rutile iridium oxide was studied in PBE, where its unit cell volume (6 atoms) equals 65.22 Å³.
CsRbIn2Cl8 (I-4) was studied in r2SCAN+rVV10, where its unit cell volume equals 789.8 Å³, its number of atoms in the cell equals 24 and its volume per atom equals 32.91 Å³.
Nb1 Se4 W1 (Pmn2_1) was studied in PBE+D3(BJ), where its unit cell volume equals 246.0 Å³ and its number of atoms in the cell equals 12.
Ag1 Li1 O6 Ta2 (Cmmm) was studied in PBE, where its unit cell volume equals 242.4 Å³, its number of atoms in the cell equals 20 and its volume per atom equals 12.12 Å³.
Co1 Ge2 Ni3 Si2 (Pm) was studied in SevenNet-l3i5 (machine-learned potential), where its unit cell volume (Z = 1) equals 102.1 Å³ and its volume per atom equals 12.77 Å³.
KFeO2 (potassium ferrite) (Ama2) was studied in r2SCAN+U, where its unit cell volume (32 atoms) equals 571.2 Å³.
Ba2CuO2F2 (I4/mmm) was studied in SevenNet-l3i5 (machine-learned potential), where its unit cell volume equals 231.8 Å³, its number of formula units Z equals 2 and its volume per atom equals 16.56 Å³.
Within PBE, Au3 Ti1 (I4/mmm) is found to have a unit cell volume of 138.8 Å³ and a number of formula units Z of 2.
Within PET-OMAD-S (machine-learned potential), Be1 Li1 P1 (P4/nmm) is found to have a unit cell volume (Z = 2) of 76.53 Å³.
Within PBEsol, Ba2 Br1 H2 I1 (P4mm) is found to have a unit cell volume of 156.1 Å³ and a number of atoms in the cell of 6.
ilmenite-type LiAsO3 (R-3) was studied in r2SCAN, where its unit cell volume (hexagonal axes, Z = 6) equals 284.7 Å³ and its volume per atom equals 9.490 Å³.
Within r2SCAN, ScTa5C5 (C2/m) is found to have a unit cell volume (22 atoms) of 265.3 Å³ and a volume per atom of 12.06 Å³.